Calculated properties

compound & symmetry & functional & volume of the unit cell (12 atoms) [Å³] & volume per atom [Å³] \\
\hline
HfPdGe & #62 & PET-OMAD-S (machine-learned potential) & 197.4 & 16.45 \\